First-principles data

hexagonal Laves phase Ru2Sc by r2SCAN => unit cell volume 193.4 Å³, number of atoms in the cell 12, volume per atom 16.12 Å³
Ni4Pd5 [Immm] by MEAM (force field) => unit cell volume (Z = 2) 239.2 Å³
Hf3Co2 [Immm] by r2SCAN => unit cell volume (10 atoms) 169.8 Å³
Mg2HgSeTe2 [I-4m2] by PBE => unit cell volume (12 atoms) 389.8 Å³